rVV10 run on monoclinic SnTiPt₂Se₈ (#10) finished: bulk modulus = 40 GPa
DFT-PBEsol run on orthorhombic Pd₂PtGe₂ (#36), (100) surface, film thickness 5.7 Å finished: work function = 4.83 eV
r2SCAN with HSE06's shift run on non-crystalline silicon barium zirconium oxynitride (Ba/(Si+Ba+Zr) = 0.29, Zr/(Si+Ba+Zr) = 0.11, N/(N+O) = 0.19) (remark: a learned potential made the glass) finished: computed Tauc gap = 4.667 eV, refractive index at 633 nm = 1.764
DFT-PBEsol run on monoclinic La₅YSb₆ (#12), neutral Cuᵢ, 36-atom supercell, elemental reference states finished: defect formation energy = -0.07 eV
r2SCAN with HSE06 band edges run on zinc oxide (0001̄)/Ni₃Ge interface (remark: this method failed its lab check) finished: electron barrier = -0.08 eV, hole barrier = 2.58 eV
DFT-r2SCAN run on monoclinic YBiHf₂O₈ (#3) finished: density = 8.36 g/cm³, energy above competing phases = 40 meV/atom, cohesive energy = 6.45 eV/atom
DFT-r2SCAN run on cubic TiAg (#221), at the lattice parameters of TiRu (remark: doubtful) finished: net moment = 0.57 μB per atom
r2SCAN shifted to the HSE06 gap run on tetragonal AlTiVO₆ (#102) finished: refractive index at long wavelengths = 2.56, electronic permittivity = 6.56, refractive index at 589 nm = 2.80, birefringence at long wavelengths = 0.158, birefringence at 589 nm = 0.173, onset of direct absorption at 1 per μm = 2.76 eV
r2SCAN with HSE06 band edges run on orthorhombic MgB₂C₂ (#64), C_B, 8e site at (0.25, 0.09, 0.25), most favorable growth conditions for the defect finished: formation energy with Fermi level at valence band top (charge +1) = -0.64 eV, formation energy with Fermi level at valence band top (charge 0) = 0.93 eV
DFT-r2SCAN run on orthorhombic Y₂ScSbO₇ (#74), 300 K finished: lattice thermal conductivity = 2.6 W/(m K), isotopically pure lattice thermal conductivity = 2.6 W/(m K), lattice thermal conductivity in 100 nm grains = 2.0 W/(m K), lattice thermal diffusivity = 1.0 mm²/s, isochoric heat capacity = 2.53 MJ/(m³ K), heat capacity weighted anharmonic linewidth percent of frequency = 5.4
DFT-r2SCAN run on BaCu2Sn2 (I4/mmm) finished: mean Bader basin volume (Ba) = 26.8 Å³, mean Bader basin volume (Cu) = 18.1 Å³, mean Bader basin volume (Sn) = 28.3 Å³
DFT-r2SCAN run on trigonal RhCu₂ (#164), (101̄0) surface, outermost layer half a layer of Rh, subsurface Cu finished: outer atoms move out from slab middle (Rh) = -0.14 Å
DFT-r2SCAN run on Sr4ZnRe2O12 (R-3m) finished: quadrupole coupling size (Re) = 204 MHz, highest NQR line (Re) = 61.1 MHz
DFT-r2SCAN run on rhombohedral ZnGaSbTe (#160) finished: lowest optical phonon at the zone centre (negative if imaginary) = 44.60 cm⁻¹, mean lattice thermal conductivity at 300 K = 15.94 W/(m K), lattice thermal conductivity across the c axis at 300 K = 16.08 W/(m K), lattice thermal conductivity along the c axis at 300 K = 15.66 W/(m K), mean lattice thermal conductivity at 300 K with a single isotope of each element = 16.51 W/(m K)
DFT-r2SCAN run on monoclinic Ti₈Se₃ (#12) finished: elastic constant (C44) = 87.8 GPa, elastic constant (C55) = 71.2 GPa, elastic constant (C66) = 79.3 GPa, elastic constant (C15) = 0.8 GPa, elastic constant (C25) = -4.5 GPa, elastic constant (C35) = 6.8 GPa
r2SCAN with HSE06 band edges run on hexagonal SrZr₆O₂F₂₂ (#186), V_F, 2a site at x = 0, y = 0, z = 0.31, growth conditions giving the lowest defect formation energy (remark: The perfect crystal gains by a distortion that a defect or a carrier set off in another calculation, so it is probably unstable at 0 K, and these numbers are for the undistorted form; Its formation energy is below zero at every Fermi level, so either the crystal takes up this defect in bulk, or a competing phase that would limit it isn't listed) finished: formation energy with Fermi level in mid gap = -2.50 eV
r2SCAN+rVV10 run on orthorhombic K₂ZrTeS₂ (#63) finished: mean Bader charge (K) = 0.83 e, mean Bader charge (Zr) = 2.00 e, mean Bader charge (Te) = -1.14 e, mean Bader charge (S) = -1.26 e
HSE06+D3 run on CaAgSCl (R-3m) finished: computed band gap = 2.95 eV
DFT-r2SCAN run on Sn in place of Ge at the interface of Al(001) on Ge(001), 1.55×10¹⁴ per cm² (remark: an idealized interface; this method failed its lab check) finished: energy relative to the main interface site (in place of Ge, in the interior of Ge) = 0.20 eV, energy relative to the main interface site (in place of Ge, in the sixth atomic layer of Ge) = 0.19 eV, energy relative to the main interface site (in place of Ge, in the third atomic layer of Ge) = 0.17 eV, energy relative to the main interface site (in place of Ge, in the second atomic layer of Ge) = 0.00 eV, energy relative to the main interface site (in place of Ge, in the first atomic layer of Ge) = 0.06 eV, energy relative to the main interface site (in place of Al, in the interior of Al) = 1.01 eV
DFT-HSE06 run on monoclinic C₇H₈Br₃N (#14) finished: computed least direct gap = 3.45 eV, computed band gap with spin-orbit coupling = 3.29 eV
r2SCAN+rVV10 run on tetragonal ordered SnTe₀.₈S₀.₂ (#139) finished: states at Fermi level with spin-orbit coupling = 0.05 per eV per atom
r2SCAN+U run on monoclinic TlLa₂NiO₆ (#14) finished: mean Bader basin volume (Tl) = 14.7 Å³, mean Bader basin volume (La) = 18.1 Å³, mean Bader basin volume (Ni) = 7.8 Å³, mean Bader basin volume (O) = 12.6 Å³
r2SCAN+U run on trigonal BaCaCoF₆ (#163) finished: bulk over shear modulus = 3.05, longitudinal sound speed = 4.74 km/s, transverse sound speed = 2.27 km/s, mean sound speed = 2.55 km/s, Debye temperature = 294 K, minimum lattice thermal conductivity = 0.78 W/(m K)
HSE06+D3 run on monoclinic ordered ZrSe₁.₅Te₀.₅ (#9), 2D sheet, layer number N = 1 finished: cleavage energy = 0.21 J/m²
DFT-r2SCAN run on Mg3Pd4Ga2 (P-3m1) finished: interband ε2 (0.5 eV) = 73, interband ε2 (0.75 eV) = 31, interband ε2 (1 eV) = 14, interband ε2 (1.25 eV) = 7.5, interband ε2 (1.5 eV) = 5.2, interband ε2 (2 eV) = 5.4
DFT-r2SCAN run on rhombohedral K₂RbErI₆ (#146) finished: largest spin moment on one atom = 2.943 μB
r2SCAN+rVV10 run on AgIn3Sb2Te2 (P-4m2) finished: computed band gap = 0.10 eV
rev-vdW-DF2 run on KRhSe2 (R-3m), (11-20) surface, 9.6 Å film finished: surface electron affinity = 3.73 eV
r2SCAN+rVV10 run on monoclinic K₂TcI₂Cl₄ (#12) finished: field gradient Vzz (K) = -0.29 ×10²¹ V/m², field gradient's asymmetry (K) = 0.99, quadrupole coupling size (K) = 0.416 MHz, highest NQR line (K) = 0.240 MHz, field gradient Vzz (Tc) = 3.74 ×10²¹ V/m², field gradient's asymmetry (Tc) = 0.02
DFT-r2SCAN run on monoclinic AgGa₂ZrO₆ (#14) finished: volume = 11.7 Å³ per atom
rVV10 run on orthorhombic InCrS₃ (#36), 2D sheet, 2 monolayers finished: net moment = 0.60 μB per atom
r2SCAN+rVV10 run on monoclinic Sr₂GeSe₃ (#15) finished: nearest neighbours (Ge–Se) = 2.54 Å, nearest neighbours (Sr–Se) = 3.07 Å